Simulation summary

Compound & Space group & Theory & Result \\
\hline
LiPrZn$_2$Al$_2$ & Cmmm, orthorhombic & r²SCAN & r2SCAN electron-phonon resistivity at 300 K in the lowest-resistivity direction 24.88 μΩ cm; maximum-to-minimum directional resistivity ratio from the r²SCAN functional 1.23; ρ$_{ph}$(77 K) from Ziman's formula with r2SCAN 5.06 μΩ cm; temperature coefficient of the phonon-limited resistivity at 300 K in r2SCAN 0.358 % per K; τ$_{Drude}$(300 K) 9.9 fs; unscreened plasma frequency ω$_p$ from the r²SCAN functional 4.23 eV \\
LaThN$_2$ & R$\bar{3}$m, rhombohedral & r²SCAN & r2SCAN electron-phonon resistivity at 300 K in the lowest-resistivity direction 23.25 μΩ cm \\
ScHfN$_2$ & P6$_3$/mmc, hexagonal & r²SCAN & r2SCAN electron-phonon resistivity at 300 K in the lowest-resistivity direction 19.81 μΩ cm \\
V$_2$Be$_3$Si & R$\bar{3}$m, rhombohedral & r²SCAN & r2SCAN electron-phonon resistivity at 300 K in the lowest-resistivity direction 11.69 μΩ cm; maximum-to-minimum directional resistivity ratio from the r²SCAN functional 1.15; ρ$_{ph}$(77 K) from Ziman's formula with r2SCAN 0.56 μΩ cm; temperature coefficient of the phonon-limited resistivity at 300 K 0.470 % per K; τ$_{Drude}$ (300 K, r2SCAN) 87.2 fs; unscreened plasma frequency ω$_p$ from the r²SCAN functional 2.09 eV \\